First-principles data

r²SCAN gives Ca3Mn3N5 [P-1] an elastic constant (C24) of 5.7 GPa, an elastic constant (C25) of -1.0 GPa, an elastic constant (C26) of 20.8 GPa, an elastic constant (C34) of 1.8 GPa, an elastic constant (C35) of -15.1 GPa and an elastic constant (C36) of 8.1 GPa.
r²SCAN predicts that Ca2ScHfP4 [P2/m] has an elastic constant (C11) of 139 GPa, an elastic constant (C12) of 43.3 GPa, an elastic constant (C13) of 58.5 GPa, an elastic constant (C22) of 140 GPa, an elastic constant (C23) of 58.7 GPa and an elastic constant (C33) of 130 GPa.